Q: What does DFT-PBEsol give for AlPdTa (space group I4mm)?
A: The elastic constant C13 is 146.7 GPa, the elastic constant C33 is 269.6 GPa, the elastic constant C44 is 123.4 GPa, the Drude plasma energy (mean over directions) is 4.040 eV, the Drude plasma energy (in the basal plane) is 4.224 eV and the Drude plasma energy (along c) is 3.646 eV.